crystal, symmetry, system, theory, remark, result
NdTeF, "P4/nmm, tetragonal", -, r2SCAN shifted to the HSE06 gap, -, refractive index extrapolated to infinite wavelength 2.83; high-frequency dielectric constant ε∞ 7.98; real part of the complex refractive index at 589 nm 3.10; Δn(λ → ∞) 0.264; birefringence (λ = 589 nm) 0.299; optical absorption edge at 1 μm⁻¹ (direct transitions only) 1.40 eV
a-Sr₂₀.₇Si₁₇.₄Mg₃.₃O₅₈.₇, -, -, a learned potential, -, density 3.643 g cm⁻³; number of atoms per unit volume 66.138 atoms/nm³; ⟨CN_cation⟩ 5.514
V₂Nb₃N₅, "P6̄m2, hexagonal", -, hybrid DFT (HSE06), -, density of states within about 0.4 eV of the Fermi energy 0.068 states/eV per atom
C₁₃H₁₁N₃O₃, "Pc, monoclinic", -, r2SCAN+rVV10, -, CB effective mass me* at 24° from the a* direction 1.2 mₑ; effective mass of electrons in the [101̄] direction 3.3 mₑ; electron effective mass along [010] 6.8 mₑ
Ba4CaCu2Cr4F28, C2, -, r2SCAN+U, -, width of the fully spin-polarized energy window below the VBM 1.18 eV; conduction band edge splitting ΔEc between spin channels 1.51 eV
2H-MoS₂, -, sulfur divacancy (V_S–V_S), hybrid DFT (HSE06), -, total magnetic moment in charge state 0 0 Bohr magnetons
C₁₈H₁₆O₃, "P1̄, triclinic", -, r2SCAN+rVV10, -, hole effective mass at 18° from [111] 24 mₑ; hole effective mass at 11° from [111̄] 32 mₑ
Mn₂LuSi₂, "I4/mmm, tetragonal", -, DFT (r2SCAN), doubtful, V/N 15.2 Å³ per atom